Calculated properties

Ba$_{2}$ZnSi$_{2}$O$_{7}$ [#15], temperature: 600 K
functional: r2SCAN meta-GGA
median mean free path of heat-carrying phonons: 17 nm
median v$_{g}$ (heat carriers): 2.6 km/s
median τ of heat-carrying phonons: 5.1 ps

CsScMnBr6 [P312]
functional: PET-OMat-S (machine-learned potential)
volume: 39 A^3/atom